Na2Ti2Sb2O in No. 139 by DFT (PBE) → volume of the unit cell 290.1 Å³, number of atoms in the cell 14
Ti3SiGe4 in No. 156 by DFT (r2SCAN) → volume of the unit cell 195.0 Å³, number of formula units Z 1
LaRhSi3 in No. 107 by DFT (PBE) → volume of the unit cell 182.8 Å³, number of atoms in the cell 10, volume per atom 18.28 Å³
cubic perovskite lead metastannate by PW91 → volume of the unit cell 71.63 Å³, number of formula units Z 1
Ba7SrW16O48(TeO3)8 in No. 8 by DFT (r2SCAN) → volume of the unit cell (208 atoms) 3089 Å³
TiGe in No. 63 by r2SCAN+rVV10 → volume of the unit cell (8 atoms) 142.0 Å³, volume per atom 17.75 Å³
ErPdCu4 in No. 216 by DFT (r2SCAN) → volume of the unit cell 338.4 Å³, number of formula units Z 4, volume per atom 14.10 Å³
Rb2TlVOF5 in No. 107 by r2SCAN+U → volume of the unit cell 368.4 Å³, number of atoms in the cell 20, volume per atom 18.42 Å³
YO (yttrium(II) oxide) in No. 194 by DFT (PBEsol) → volume of the unit cell 54.72 Å³, number of atoms in the cell 4, volume per atom 13.68 Å³
CrNiP8 in P-31c by DFT (PBE) → volume of the unit cell 281.8 Å³, number of formula units Z 2, volume per atom 14.09 Å³
Zn3Cd2S3Se2 in No. 8 by Stillinger-Weber (force field) → volume of the unit cell (20 atoms) 459.8 Å³, volume per atom 22.99 Å³
SrMgPdSn2 in No. 22 by DFT (PBEsol) → volume of the unit cell 486.9 Å³, number of atoms in the cell 20, volume per atom 24.35 Å³